DFT results

r2SCAN+D3(BJ) gives Mo1 S2 Se2 V1 in P-6m2 a lowest Γ-point phonon frequency excluding acoustic modes (imaginary reported as negative) of 31.34 cm-1. SevenNet-l3i5 (machine-learned potential) predicts that O4 Pt1 Zr1 in I4_1md has a lowest Γ-point phonon frequency excluding acoustic modes (imaginary reported as negative) of 82.74 cm-1. GGA-PBEsol gives Ga3 Hf2 Zr1 in Cmmm (+2.25% (001) biaxial strain) a lowest Γ-point phonon frequency excluding acoustic modes (imaginary reported as negative) of 98.30 cm-1. PET-OMAD-S (machine-learned potential) predicts that Cu3 K1 S2 in P-3m1 has a lowest Γ-point phonon frequency excluding acoustic modes (imaginary reported as negative) of 52.99 cm-1, a mean κ_lat (T = 300 K) of 0.895 W/(m K), a 300 K lattice thermal conductivity (LTC) transverse to the c axis of 1.154 W/(m K), a lattice contribution to the c-axis thermal conductivity at 300 K of 0.377 W/(m K) and a κ_l,avg (300 K, no isotope scattering) of 0.898 W/(m K). In the lab, BP (F-43m) shows an electronic permittivity of 7.8 (300 K) and a refractive index of 3.25 (at 589 nm). LDA predicts that wurtzite BP in P6_3mc has a lowest Γ-point phonon frequency excluding acoustic modes (imaginary reported as negative) of 212.9 cm-1, an average high-frequency dielectric constant of 9.153, an orientationally averaged refractive index in the long-wavelength limit of 3.025 and a birefringence Δn (n_e − n_o) of 0.080. optPBE-vdW predicts that InSbSSe2 in P3m1 has a lowest Γ-point phonon frequency excluding acoustic modes (imaginary reported as negative) of 32.66 cm-1. GGA-PBEsol predicts that As1 B6 P2 Sb3 in P3m1 (-2.4% (10-10) biaxial strain) has a lowest Γ-point phonon frequency excluding acoustic modes (imaginary reported as negative) of 62.37 cm-1. HSE gives Al2 Sc3 Zn1 in P4/mmm (-1.5% (110) biaxial strain) a lowest Γ-point phonon frequency excluding acoustic modes (imaginary reported as negative) of 124.5 cm-1. HSE predicts that Be4 Cd1 Te5 in I-4m2 has a lowest Γ-point phonon frequency excluding acoustic modes (imaginary reported as negative) of 42.53 cm-1. PET-OMat-S (machine-learned potential) gives C1 Fe1 Mn2 Zn1 in P4/mmm a lowest Γ-point phonon frequency excluding acoustic modes (imaginary reported as negative) of 163.2 cm-1. Stillinger-Weber (force field) predicts that ordered Cd0.6Hg0.4S0.8Te0.2 in R3m has a lowest Γ-point phonon frequency excluding acoustic modes (imaginary reported as negative) of 34.39 cm-1. PET-OMat-S (machine-learned potential) predicts that Ga2 Mo1 Sc2 V1 in P-4m2 has a lowest Γ-point phonon frequency excluding acoustic modes (imaginary reported as negative) of 103.3 cm-1. SevenNet-l3i5 (machine-learned potential) gives Rh1 W3 in Pm-3m a lowest Γ-point phonon frequency excluding acoustic modes (imaginary reported as negative) of 72.85 cm-1. PET-OMAD-S (machine-learned potential) predicts that Na2BaSrP2 in P-4m2 has a lowest Γ-point phonon frequency excluding acoustic modes (imaginary reported as negative) of 59.85 cm-1. r²SCAN predicts that Hg1 Pb2 Se6 Sn3 in C2/m (uniaxial [010] strain of -3%) has a lowest Γ-point phonon frequency excluding acoustic modes (imaginary reported as negative) of -48.26 cm-1. GGA-PBEsol predicts that Al3 N1 P2 in P3m1 (-1% (0001) biaxial strain) has a lowest Γ-point phonon frequency excluding acoustic modes (imaginary reported as negative) of 84.92 cm-1. GGA-PBEsol predicts that Mo2 Nb1 Si6 in C222 has a lowest Γ-point phonon frequency excluding acoustic modes (imaginary reported as negative) of 176.9 cm-1. MACE-MPA-0 (machine-learned potential) gives alpha-BiFeO3 a lowest Γ-point phonon frequency excluding acoustic modes (imaginary reported as negative) of 82.23 cm-1. GGA-PBEsol gives Mo1 Nb2 Ta1 in C2/m a lowest Γ-point phonon frequency excluding acoustic modes (imaginary reported as negative) of 135.8 cm-1, an electron-phonon coupling constant λ of 0.744 and a mean free path l_e of conduction electrons at 300 K of 5.249 nm. r2SCAN+D3(BJ) predicts that CdI2-type NiO2 has a lowest Γ-point phonon frequency excluding acoustic modes (imaginary reported as negative) of 531.3 cm-1, a mean κ_lat (T = 300 K) of 252.2 W/(m K), a 300 K lattice thermal conductivity (LTC) transverse to the c axis of 376.3 W/(m K), a lattice contribution to the c-axis thermal conductivity at 300 K of 3.889 W/(m K) and a κ_l,avg (300 K, no isotope scattering) of 307.2 W/(m K). GGA-PBEsol predicts that Ca1 In2 O6 Sn1 in R3 (under 9 GPa pressure) has a lowest Γ-point phonon frequency excluding acoustic modes (imaginary reported as negative) of 136.2 cm-1. rev-vdW-DF2 gives alpha-FeSi2 (-1.6% (001) biaxial strain) a lowest Γ-point phonon frequency excluding acoustic modes (imaginary reported as negative) of 226.9 cm-1. GGA-PBEsol gives Heusler MnPd2In (-1.5% (001) biaxial strain) a lowest Γ-point phonon frequency excluding acoustic modes (imaginary reported as negative) of 112.0 cm-1. r²SCAN gives B2 Cd1 O4 in Cccm a lowest Γ-point phonon frequency excluding acoustic modes (imaginary reported as negative) of 47.65 cm-1, an average high-frequency dielectric constant of 3.255 and an orientationally averaged refractive index in the long-wavelength limit of 1.804.